{"compound": "Eu(BH4)2(001) slab", "space_group": "Pbcn", "system": "top layer H, then H", "method": "r2SCAN meta-GGA", "surface energy [J/m²]": 0.16}
{"compound": "CeCoSnH2", "space_group": "P63/mmc", "method": "r2SCAN meta-GGA", "calculated band gap [eV]": 0.00}
{"compound": "PtSnO4", "space_group": "P2/m", "method": "r2SCAN meta-GGA", "elastic constant (C11) [GPa]": 228, "elastic constant (C12) [GPa]": 123, "elastic constant (C13) [GPa]": 216, "elastic constant (C22) [GPa]": 497, "elastic constant (C23) [GPa]": 158, "elastic constant (C33) [GPa]": 284}
{"compound": "Ba2Au5In3", "space_group": "P-4m2", "method": "r2SCAN meta-GGA", "field gradient Vzz (Ba) [×10²¹ V/m²]": -1.11, "quadrupole coupling size (Ba) [MHz]": 6.32, "highest NQR line (Ba) [MHz]": 3.16}
{"compound": "Ba2Pd6AuB", "space_group": "R-3m", "method": "r2SCAN meta-GGA", "field gradient's asymmetry (Ba)": 0.00, "field gradient Vzz (Pd) [×10²¹ V/m²]": -7.53, "field gradient's asymmetry (Pd)": 0.35}
{"compound": "Li2LaPrO2Te2", "space_group": "P4mm", "method": "r2SCAN shifted to the HSE06 gap", "remark": "4f levels left out", "onset of direct absorption at 1 per μm [eV]": 3.50, "calculated onset above band gap [eV]": 0.74, "onset of direct absorption at 10 per μm [eV]": 3.95, "direct absorption at 589 nm [per μm]": 0.00, "efficiency of an ideal solar cell 0.5 μm thick by direct absorption [%]": 1.1}
{"compound": "Ag2CO2Br2", "space_group": "C2/m", "method": "r2SCAN+rVV10", "hole density of states mass [m_e]": 5.3, "effective density of valence states at 300 K [per cm³]": 3.1e+20, "distance to the next valence band [eV]": 0.00}
{"compound": "YMn2Ge2", "space_group": "I4/mmm", "system": "(001) surface, ending in half a plane of Y over Ge and 2 Mn", "method": "r2SCAN meta-GGA", "outer atoms move out from slab middle (Y) [Å]": -0.41}
{"compound": "rhombohedral Ga2O3(01-12) on top of orthorhombic NiSi(001)", "method": "r2SCAN+rVV10", "remark": "an idealized interface; this method failed its lab check", "inverse interface capacitance with relaxed ions [m²/F]": -1.2, "added equivalent oxide thickness with relaxed ions [Å]": -0.4}
{"compound": "Cr3RhP4", "space_group": "Pm", "method": "r2SCAN meta-GGA", "site moments (Rh) [μB]": 0.11}
{"compound": "Ta2V3W", "space_group": "R-3m", "method": "DFT-LDA", "remark": "doubtful: the average over energy may be far from the value at the Fermi level itself, and can even change the other way", "density of states within about 0.2 eV of the Fermi level [states/eV per atom]": 0.562}
{"compound": "HfCuSi2", "space_group": "P4/nmm", "method": "HSE06 hybrid DFT", "calculated band gap [eV]": 0.00}